Within DFT (r2SCAN), Sr4ZnRe2O12 (space group R-3m, rhombohedral) is found to have a density of 6.83 g/cm³ and a cohesive energy of 5.54 eV/atom.
ScOBr (space group Pmmn) was studied in r²SCAN+rVV10, where its density equals 3.87 g/cm³, its energy above competing phases equals -35 meV/atom and its cohesive energy equals 5.93 eV/atom.
Within DFT (r2SCAN), Mn2AlGeTe6 (space group R3, rhombohedral) is found to have a density of 5.58 g/cm³, an energy above competing phases of 70 meV/atom, a cohesive energy of 3.08 eV/atom and a states at Fermi level of 0.37 per eV per atom.
Within r²SCAN+rVV10, rubidium indium diselenide (space group I4/mcm, tetragonal) is found to have a density of 4.99 g/cm³, an energy above competing phases of -59 meV/atom and a cohesive energy of 3.34 eV/atom.
lithium zinc silicate (space group I-42m, tetragonal) (non-spin-polarized) was studied in r²SCAN+U, where its density equals 3.56 g/cm³.
Rb2CoCrO4 (space group I-4) was studied in DFT (PBE), where its density equals 4.32 g/cm³, its energy above competing phases equals 245 meV/atom, its cohesive energy equals 4.44 eV/atom and its states at Fermi level equals 0.19 per eV per atom.
Na3TlPt2Se4 (space group P2_1, monoclinic) was studied in DFT (r2SCAN), where its density equals 6.83 g/cm³, its energy above competing phases equals 18 meV/atom and its cohesive energy equals 3.50 eV/atom.
Na3TlI4 (space group Cmmm, orthorhombic) was studied in r²SCAN+rVV10, where its density equals 4.58 g/cm³, its energy above competing phases equals 21 meV/atom and its cohesive energy equals 2.71 eV/atom.
Within DFT (r2SCAN), GaAcO3 (space group R-3c) is found to have a density of 9.30 g/cm³ and a cohesive energy of 5.94 eV/atom.
NaBiSe2 (space group R-3m) was studied in r²SCAN+rVV10, where its density equals 6.14 g/cm³, its energy above competing phases equals -77 meV/atom and its cohesive energy equals 3.13 eV/atom. In the lab, NaBiSe2 (NaCl type, disordered cations, Fm-3m) shows a density of 6.4 g/cm³ (powder, pycnometer).
Within r²SCAN+U, Tl2CoVCl6 (space group Fm-3m) is found to have a density of 5.02 g/cm³ and an energy above competing phases of 36 meV/atom.
PtCuBe2 (space group Fm-3m) was studied in DFT (LDA), where its density equals 11.29 g/cm³ and its states at Fermi level equals 0.30 per eV per atom.